DFT results

Compound	Space group	System	Theory	Remark	Result	measured
TaNb₂B₂	P4/mbm	-	r2SCAN	-	formation energy -0.73 eV/atom	-
Mg₁₁Co₂	I4̄3m	-	r2SCAN	-	field gradient Vzz (Co) 3.70 ×10²¹ V/m²; field gradient's asymmetry (Co) 0.77; quadrupole coupling size (Co) 37.6 MHz; highest NQR line (Co) 7.53 MHz	-
YMg₂Cr₃S₈	R3̄m	-	r2SCAN	-	field gradient Vzz (Cr) 1.85 ×10²¹ V/m²; field gradient's asymmetry (Cr) 0.42; quadrupole coupling size (Cr) 6.72 MHz; highest NQR line (Cr) 3.46 MHz	-
BaIr2Sb2	I4/mmm	-	r2SCAN	-	formation energy -0.56 eV/atom	-
Fe3Ir	P4/mmm	-	r2SCAN	-	states at the Fermi level 0.35 per eV per atom	-
Fm-3m LaSb(100) on Fm-3m CsH(100)	-	-	r2SCAN+rVV10	this method failed a lab check: work of separation	work of separation 0.54 J/m²	-
TaZr₂Mo₅	I4/mmm	-	PET-OMAD-S (machine-learned potential)	-	volume 16.8 Å³/atom	-
Co3Ni2Ga4Ge2	Immm	-	r2SCAN	-	volume 12.7 Å³/atom	-
IrP₂O₇	P1̄	-	r2SCAN	-	vibrational free energy (50 K) 97 meV/atom; vibrational free energy (100 K) 96 meV/atom; vibrational free energy (200 K) 89 meV/atom; vibrational free energy (298 K) 77 meV/atom; vibrational free energy (600 K) 9 meV/atom; vibrational free energy (1000 K) -132 meV/atom	-
CsK₂LaCl₆	R3	-	r2SCAN+rVV10	-	energy above hull 72 meV/atom; cohesive energy 3.96 eV/atom; density 2.58 g/cm³	-
MnCdZnO₃	P3̄m1	-	r2SCAN+rVV10	not the ground state	formation energy -1.58 eV/atom	-
BaRhRuO6	P312	-	r2SCAN	-	energy above hull 21 meV/atom; cohesive energy 4.93 eV/atom; density 5.44 g/cm³	-
CdIn4P4Se	R3m	-	r2SCAN+rVV10	-	shear modulus 29 GPa; Young's modulus 76 GPa	-
W₂S₅	Amm2	-	r2SCAN+rVV10	-	largest atomic moment 0.38 μB; magnetisation 0.00 T; size of the spin polarisation at Fermi level 0.00 %; lead of parallel spins over the best other order -23 meV per magnetic atom	-
rock-salt GaN	Fm-3m	temperature: 300, grain: 50	PBEsol	-	lattice thermal conductivity along c at 300 K by the Boltzmann equation in PBEsol 8.86 W/(m K)	GaN (wurtzite, P63mc): thermal conductivity = 225 W/(m K) (along c, low defect density, natural isotopes)
Tl₃Np₂TiS₆	C2/m	-	r2SCAN shifted to the HSE06 gap	-	theoretical onset above band gap 0.31 eV; onset of direct absorption at 10 per μm 1.65 eV; efficiency of an ideal solar cell 0.5 μm thick by direct absorption 23.4 %	-